{"formula": "Ba2HfO4", "sg": "I4/mmm", "case": "self-localized electron", "xc": "r2SCAN", "remark": "no self-trapped carrier was found", "trapping energy [eV]": 0.00}
{"formula": "CdZn3O4", "sg": "Pmn21", "case": "self-trapped hole (STH)", "xc": "r2SCAN", "remark": "no self-trapped carrier was found", "trapping energy [eV]": 0.00}
{"formula": "Hf2ON2", "sg": "I4/mmm", "case": "self-trapped hole (STH)", "xc": "r2SCAN", "remark": "no self-trapped carrier was found", "trapping energy [eV]": 0.00}
{"formula": "rhombohedral BiI3", "case": "self-trapped hole (STH)", "xc": "r2SCAN+rVV10", "trapping energy [eV]": 0.25, "level above valence band [eV]": 1.31, "distortion energy [eV]": 1.06}
{"formula": "tetragonal YNbO4", "case": "self-localized electron", "xc": "r2SCAN", "trapping energy [eV]": 0.70, "level below conduction band [eV]": 1.64, "distortion energy [eV]": 0.94, "hopping barrier [eV]": 0.27}
{"formula": "hexagonal InGaO3", "sg": "P63/mmc", "case": "self-trapped electron", "xc": "r2SCAN", "remark": "no self-trapped carrier was found", "trapping energy [eV]": 0.00}
{"formula": "SrBiO3", "sg": "C2/c", "case": "self-trapped hole (STH)", "xc": "r2SCAN", "remark": "no self-trapped carrier was found", "trapping energy [eV]": 0.00}
{"formula": "ScWN3", "sg": "P21/m", "case": "self-trapped hole (STH)", "xc": "r2SCAN", "remark": "no self-trapped carrier was found", "trapping energy [eV]": 0.00}